1. V3N2 (R-3c): r2SCAN worst-axis ρ$_{0λ}$ 11.5 ×10⁻¹⁶ Ω m²
2. monoclinic Sc$_2$AgAuSn$_2$ (Pm): r2SCAN worst-axis ρ$_{0λ}$ 506 ×10⁻¹⁶ Ω m²
3. monoclinic ThPu$_2$Se$_3$ (C2/m): r2SCAN+rVV10 worst-axis ρ$_{0λ}$ 83.5 ×10⁻¹⁶ Ω m²
4. ZrAu3Al2 (P63/mmc): r2SCAN worst-axis ρ$_{0λ}$ 26.9 ×10⁻¹⁶ Ω m²
5. hexagonal HoMn$_6$Ge$_6$ (P6/mmm): r2SCAN worst-axis ρ$_{0λ}$ 92.7 ×10⁻¹⁶ Ω m²
6. monoclinic Ca$_2$MgZn$_2$ (C2/c): r2SCAN worst-axis ρ$_{0λ}$ 21.8 ×10⁻¹⁶ Ω m²
7. La4PtPSe2 (P2/m, No. 10): r2SCAN+rVV10 worst-axis ρ$_{0λ}$ 42.5 ×10⁻¹⁶ Ω m²
8. Y2MgIn9 (P4/mmm): r2SCAN worst-axis ρ$_{0λ}$ 13.1 ×10⁻¹⁶ Ω m²
9. orthorhombic Hf$_3$SnB (Cmcm): r2SCAN worst-axis ρ$_{0λ}$ 29.2 ×10⁻¹⁶ Ω m²
10. orthorhombic AgTe$_2$ (Pnnm): r2SCAN+rVV10 worst-axis ρ$_{0λ}$ 21.3 ×10⁻¹⁶ Ω m²
11. monoclinic Ca$_3$RhSn$_3$ (C2/m): r2SCAN worst-axis ρ$_{0λ}$ 88.2 ×10⁻¹⁶ Ω m²
12. tetragonal V$_4$FeNi$_5$ (P4/mmm): r2SCAN worst-axis ρ$_{0λ}$ 25.0 ×10⁻¹⁶ Ω m²
13. Mg8IrPd2 (Immm): r2SCAN worst-axis ρ$_{0λ}$ 20.7 ×10⁻¹⁶ Ω m²
14. La2Ir (P42/mnm): r2SCAN worst-axis ρ$_{0λ}$ 28.1 ×10⁻¹⁶ Ω m²
15. orthorhombic WFe$_5$Ir$_6$ (Immm): r2SCAN worst-axis ρ$_{0λ}$ 28.4 ×10⁻¹⁶ Ω m²
16. CaCoN3 (Pmma): r2SCAN worst-axis ρ$_{0λ}$ 35.4 ×10⁻¹⁶ Ω m²